Simulation summary

[r²SCAN] Mo4NbW (Cmmm): ΔEf = -0.07 eV atom⁻¹
[r²SCAN] Pt9ScV2 (P4/mmm): Sc 3d partial density of states at the Fermi level per eV per Sc atom = 0.12, V 3d partial density of states at the Fermi level per eV per V atom = 1.74, Pt 5d partial density of states at the Fermi level per eV per Pt atom = 0.72
[HSE] Li4CuI5 (R3m): theoretical bandgap = 3.50 eV
[r2SCAN+U] In2MnO6Zn (R3): EFG tensor eigenvalue Vzz for Zn = 3.05 ×10²¹ V/m², ηQ(Zn) = 0.00, magnitude of the Zn quadrupole coupling constant = 8.99 MHz, max. NQR freq. (Zn) = 2.70 MHz, EFG tensor eigenvalue Vzz for Mn = 0.056 ×10²¹ V/m², ηQ(Mn) = 0.00
[r²SCAN] AgCuLa2Mg4 (Amm2): abs. cross section per particle volume (small sphere in water, 400–700 nm) = 22 μm²/μm³, abs. cross section per particle volume (small sphere in water, 700–1350 nm) = 4.2 μm²/μm³
[HSE] Y2Li2In (P4/mbm) (remark: doubtful: it includes the strain energy of another functional's geometry): ΔEf = -0.18 eV atom⁻¹
[r2SCAN+SOC] AsSeI (P21/c): 900 K thermoelectric power (TEP) without doping = -316 μV/K
[r²SCAN] Pt3Y5 (I4/mcm): magnetic moment per atom = 0.00 Bohr magnetons per atom
[r2SCAN with HSE06 band edges] CdS3Zn2 (Cc), S(i), at the defect's most favorable μ limit: defect formation energy at mid-gap = 2.01 eV
[r²SCAN] Ag2AuTe3 (Immm): interband ε2 at 0.5 eV = 119, interband ε2 at 0.75 eV = 46, interband ε2 at 1 eV = 21, interband ε2 at 1.25 eV = 10, interband ε2 at 1.5 eV = 4.7, interband ε2 at 2 eV = 2.6
[r²SCAN] CuMn4PaS8 (R3m): theoretical energy gap including spin-orbit interaction = 0.00 eV
[HSE06+BSE] BaTaNbO6 (Cm), +1.5% uniaxial strain along [001]: binding energy Eb of the lowest-energy direct exciton = 1.159 eV, excitation energy of the lowest-lying bright excitonic state = 4.410 eV, index of refraction at 589 nm (excitons included) = 2.069
[r²SCAN] Co2ZnGe2 (P-3m1), on the lattice of Co2SiGe2: lowest ω_opt(Γ) (< 0 if imaginary) = 147.3 1/cm
[r2SCAN shifted to the HSE06 gap] Ba2LuSbO6 (Fm-3m): absorption threshold for vertical transitions at α = 10 μm⁻¹ = 6.50 eV, direct absorption coefficient at 589 nm = 0.00 per μm, ideal solar conversion efficiency of a 0.5 micron thick PV cell without phonon-assisted absorption = 0.0 %
[r2SCAN+rVV10 with HSE06 band edges] Ag2In2TeSe3 (C2), interstitial H: donor level (+/0) above Ev = 0.92 eV, donor level (+/0) below Ec = 0.01 eV
[r²SCAN] La3Rh2Pt2Ge4 (Immm): La 5d orbital occupancy per atom = 2.0, barycentre of the filled part of the La 5d band referenced to the Fermi energy = -2.74 eV, La 4f orbital occupancy per atom = 0.2, barycentre of the filled part of the La 4f band referenced to the Fermi energy = -2.00 eV, Rh 4d orbital occupancy per atom = 8.3, barycentre of the filled part of the Rh 4d band referenced to the Fermi energy = -2.97 eV